Simulation summary

Compound	Space group	Functional	Result
In1 Pd1 Sn3	C2/m	r2SCAN	field gradient Vzz (In) 13.0 ×10²¹ V/m²; field gradient's asymmetry (In) 0.54; quadrupole coupling size (In) 243 MHz; highest NQR line (In) 39.5 MHz
AgZnAl	P3m1	r2SCAN	density 7.00 g/cm³; energy above competing phases 36 meV/atom; cohesive energy 2.65 eV/atom; states at Fermi level 0.29 per eV per atom